DFT results

Q: What does r2SCAN+rVV10 give for Bi8Rh3La4 in P-4m2?
A: The La 5d partial density of states at the Fermi level per eV per La atom is 0.64, the La 4f partial density of states at the Fermi level per eV per La atom is 0.11, the Rh 4d partial density of states at the Fermi level per eV per Rh atom is 1.01, the Bi 6s partial density of states at the Fermi level per eV per Bi atom is 0.024 and the Bi 6p partial density of states at the Fermi level per eV per Bi atom is 0.52.

Task: estimate the DFT (r2SCAN) result for ZnMgCaSr in F-43m.
Answer: Sr 4d partial density of states at the Fermi level per eV per Sr atom 1.13, Ca 3d partial density of states at the Fermi level per eV per Ca atom 0.64 and Zn 3d partial density of states at the Fermi level per eV per Zn atom 0.004

Q: What does DFT (r2SCAN) give for Ti5Si2Te2 in Cmce?
A: The Ti 3d partial density of states at the Fermi level per eV per Ti atom is 0.68, the Si 3p partial density of states at the Fermi level per eV per Si atom is 0.064, the Te 5s partial density of states at the Fermi level per eV per Te atom is 0.006 and the Te 5p partial density of states at the Fermi level per eV per Te atom is 0.077.

Task: estimate the DFT (r2SCAN) result for Hf3Nb3Ru10B4 in Amm2.
Answer: Hf 5d partial density of states at the Fermi level per eV per Hf atom 0.13, Nb 4d partial density of states at the Fermi level per eV per Nb atom 0.34, Ru 4d partial density of states at the Fermi level per eV per Ru atom 0.19 and B 2p partial density of states at the Fermi level per eV per B atom 0.099

Task: estimate the DFT (r2SCAN) result for Cu3RhSr3 in C2/m.
Answer: Sr 4d partial density of states at the Fermi level per eV per Sr atom 0.37, Rh 4d partial density of states at the Fermi level per eV per Rh atom 0.40 and Cu 3d partial density of states at the Fermi level per eV per Cu atom 0.075

Task: estimate the DFT (r2SCAN) result for Mn3Sc2 in Cmce.
Answer: Sc 3d partial density of states at the Fermi level per eV per Sc atom 1.03 and Mn 3d partial density of states at the Fermi level per eV per Mn atom 0.56

Q: What does DFT (r2SCAN) give for Sc7C2Sb3 in Cmmm?
A: The Sc 3d partial density of states at the Fermi level per eV per Sc atom is 0.62, the C 2p partial density of states at the Fermi level per eV per C atom is 0.082, the Sb 5s partial density of states at the Fermi level per eV per Sb atom is 0.017 and the Sb 5p partial density of states at the Fermi level per eV per Sb atom is 0.10.

Task: estimate the DFT (r2SCAN) result for BiNi2La5 in I4/mcm.
Answer: La 5d partial density of states at the Fermi level per eV per La atom 0.95, La 4f partial density of states at the Fermi level per eV per La atom 0.10, Ni 3d partial density of states at the Fermi level per eV per Ni atom 0.31, Bi 6s partial density of states at the Fermi level per eV per Bi atom 0.032 and Bi 6p partial density of states at the Fermi level per eV per Bi atom 0.20

Task: estimate the DFT (r2SCAN) result for Ga2InLa8 in C2/m.
Answer: La 5d partial density of states at the Fermi level per eV per La atom 0.85, La 4f partial density of states at the Fermi level per eV per La atom 0.094, In 5s partial density of states at the Fermi level per eV per In atom 0.031, In 5p partial density of states at the Fermi level per eV per In atom 0.29, Ga 4s partial density of states at the Fermi level per eV per Ga atom 0.018 and Ga 4p partial density of states at the Fermi level per eV per Ga atom 0.26

Q: What does DFT (r2SCAN) give for Pt4Tm5 in Pnma?
A: The Tm 5d partial density of states at the Fermi level per eV per Tm atom is 0.70 and the Pt 5d partial density of states at the Fermi level per eV per Pt atom is 0.13.

Task: estimate the DFT (r2SCAN) result for BiAg5Mg6 in Immm.
Answer: Ag 4d partial density of states at the Fermi level per eV per Ag atom 0.024, Bi 6s partial density of states at the Fermi level per eV per Bi atom 0.027 and Bi 6p partial density of states at the Fermi level per eV per Bi atom 0.33

Q: What does DFT (r2SCAN) give for Ga2ZnPtCa in Imm2?
A: The Ca 3d partial density of states at the Fermi level per eV per Ca atom is 0.40, the Pt 5d partial density of states at the Fermi level per eV per Pt atom is 0.28, the Zn 3d partial density of states at the Fermi level per eV per Zn atom is 0.015, the Ga 4s partial density of states at the Fermi level per eV per Ga atom is 0.053 and the Ga 4p partial density of states at the Fermi level per eV per Ga atom is 0.51.

Task: estimate the DFT (r2SCAN) result for CuGe3Se4 in Pmn21.
Answer: Cu 3d partial density of states at the Fermi level per eV per Cu atom 0.15, Ge 4s partial density of states at the Fermi level per eV per Ge atom 0.099, Ge 4p partial density of states at the Fermi level per eV per Ge atom 0.086 and Se 4p partial density of states at the Fermi level per eV per Se atom 0.19

Task: estimate the DFT (r2SCAN) result for RhSe2 in Pnma.
Answer: Rh 4d partial density of states at the Fermi level per eV per Rh atom 0.15 and Se 4p partial density of states at the Fermi level per eV per Se atom 0.14

Q: What does DFT (r2SCAN) give for Mg2Cu5Ga4 in Fmmm?
A: The Cu 3d partial density of states at the Fermi level per eV per Cu atom is 0.079, the Ga 4s partial density of states at the Fermi level per eV per Ga atom is 0.073 and the Ga 4p partial density of states at the Fermi level per eV per Ga atom is 0.34.

Task: estimate the DFT (r2SCAN) result for VRu3Si in Cmcm.
Answer: V 3d partial density of states at the Fermi level per eV per V atom 0.38, Ru 4d partial density of states at the Fermi level per eV per Ru atom 0.64 and Si 3p partial density of states at the Fermi level per eV per Si atom 0.071